SrCoTeO₆ (C2, monoclinic) by r2SCAN+U → shear modulus 52.4 GPa, Young's modulus 136 GPa, Poisson ratio 0.29, density 5.15 g/cm³, hydrostatic bulk modulus 102 GPa, universal anisotropy index 1.0